Calculated properties

## RuMo2Te4 (P-1)
r2SCAN+rVV10 results
electron band mass: 0.84 m0

## Pd7Bi2 (P42/mnm)
r2SCAN meta-GGA results
ρ × λ (worst axis): 18.9 ×10⁻¹⁶ Ω m²

## monoclinic Ba3H2As4O14 (C2/c)
r2SCAN meta-GGA results
enthalpy of formation: -1.98 eV per atom

## Sb2Se3(100) (Pnma) with a Co2MnSi(110) (Fm-3m) overlayer
r2SCAN+rVV10 results
minimum distance across the interface d_min: 2.35 Å
dipole potential step across the interface: 0.27 eV

## orthorhombic Dy3NS3 (Pnma)
r2SCAN meta-GGA results
maximum polar-mode LO frequency ω_LO: 630 1/cm

## WMo5 (Cmmm)
r2SCAN meta-GGA results
V/N: 15.7 Å3/atom

## Au4In2Sn3BiSb2 (I-42m)
DFT (PBEsol) results
K_0: 77 GPa

## Hf2ZrNiPd3As4 (Pm), holes
HSE06+SOC results
(S²σ/τ)_max at T = 300 K: 1.7 ×10¹⁰ W/(m K² s)
(S²σ/τ)_max at T = 600 K: 3.1 ×10¹⁰ W/(m K² s)
(S²σ/τ)_max at T = 900 K: 3.6 ×10¹⁰ W/(m K² s)